Calculated properties

At the r2SCAN level, Sr3SiO5 (space group I4/mcm) shows a unit cell volume (Z = 4) of 510.1 Å³.